According to r²SCAN, Sn₂Sr₅ in Ibam has a D(E_F) with spin-orbit interaction of 0.12 per eV per atom.

According to r²SCAN, the (100) surface of Hg2Zn3Te5 in I-4m2 (6.6 Å film) has a surface ionization potential of 5.08 eV.

At the r²SCAN level, Ir₂CaSi in I4₁/amd shows a rigidity modulus of 63.8 GPa, a modulus of elasticity in tension of 169 GPa, a Poisson's ratio of 0.32, a ρ of 10.4 g/cm³, a B of 158 GPa and an elastic anisotropy (universal index) of 0.19.

According to r²SCAN+rVV10, GdFrS₂ in R-3m has an in-plane (ab) electron effective mass of 0.47 m₀ and an electron effective mass along c of 0.59 m₀.

At the HSE12s level, D019 SnFe₃ (+2.4% equibiaxial strain in (0001)) (remark: doubtful: the cells may be in different spin or electronic states, so their differences needn't come from the stated change) shows a min. optical phonon freq. at Γ (imag. as negative) of 30.84 1/cm.

According to r²SCAN+rVV10 with HSE06 band edges, 1L α-In₂Se₃ (tetrahedral In down) supported on Nb(110) (remark: the sheet didn't stay whole; this method failed a lab check: a barrier's change between two contacts, against spectra) has a Φ_Bn of 0.267 eV and a Φ_Bp of 1.27 eV.

According to r²SCAN + SOC, electrons in CdSnSbAs in I212121 (remark: The undoped crystal's own electrons and holes change the coefficient by 10 μV/K or more up to 10¹⁸ per cm³ at 300 K, up to 10¹⁹ at 600 K and up to 10¹⁹ at 900 K, and the second set's often at heavier doping and lower temperature too. Those values hang on the gap, and on giving electrons and holes the same relaxation time. r2SCAN usually makes a gap too narrow. HSE06 gives these bands a gap of 0.01 eV) has a thermoelectric power at 600 K and a carrier density of 1e+18 cm⁻³ of -83 μV K⁻¹, a thermoelectric power at 600 K and a carrier density of 1e+19 cm⁻³ of -131 μV K⁻¹ and a thermoelectric power at 600 K and a carrier density of 1e+20 cm⁻³ of -95 μV K⁻¹.

According to PET-OMat-S (machine-learned potential), Hf4Mn in Ibam has a min. optical phonon freq. at Γ (imag. as negative) of 42.28 1/cm.

At the r²SCAN+rVV10 level, anti-Ruddlesden-Popper Sr₄Sb₂O in I4/mmm shows a powder SHG coefficient of 0.00 pm/V and a d_max for E(2ω) ∥ E(ω) of 0.00 pm/V.

At the r²SCAN with hybrid band edges level, 4H-SiC with a Zr₀.₇Zn₀.₃O₁.₇ overlayer (remark: a learned potential made the glass; this method failed a lab check: barrier for electrons) shows a conduction band offset (CBO, Zr₀.₇Zn₀.₃O₁.₇ relative to 4H-SiC) of 0.328 eV.

At the r²SCAN level, strontium orthogermanate in I4/mmm shows a maximum phonon wavenumber of 756 1/cm, a frequency of the uppermost LO branch as q → 0 of 682 1/cm, a phonon band centre of 315 1/cm, a Θ_D from the first moment of the phonon DOS of 604 K, a maximum phonon gap width Δω_max of 0 1/cm and a zero-point vibrational energy (ZPVE) of 58.5 meV atom⁻¹.

According to PET-OMAD-S (machine-learned potential), Ga₅N₂P₃ in Imm2 (remark: without LO-TO splitting) has a highest phonon wavenumber at q = 0 (without LO–TO splitting) of 554 1/cm.

According to r²SCAN+rVV10, C₁₂H₁₂Cl₄N₂O₂U in P-1 has a calculated band gap E_g of 2.43 eV.

At the r²SCAN + SOC level, Zn₂LiKO₃ in P4₂/mnm shows a valence-band spin splitting of 0.00 meV, a linear-in-k valence-band spin-splitting parameter of 0.00 eV Å, a spin splitting of the conduction band of 0.00 meV and a conduction band spin splitting parameter α_c of 0.00 eV Å.

At the GGA-PBEsol level, AuRuTi₄ in P4/mmm shows a formation enthalpy of -0.44 eV atom⁻¹.

At the r²SCAN level, Ir₄La₂GeAs₃ in P-4m2 shows a 4s-projected electron count per Ge site in the occupied bands of 1.4, an occupied Ge 4s band center relative to the Fermi level of -9.31 eV, a 4p-projected electron count per Ge site in the occupied bands of 2.7, an occupied Ge 4p band center relative to the Fermi level of -3.89 eV, a 4s-projected electron count per As site in the occupied bands of 1.5 and an occupied As 4s band center relative to the Fermi level of -12.35 eV.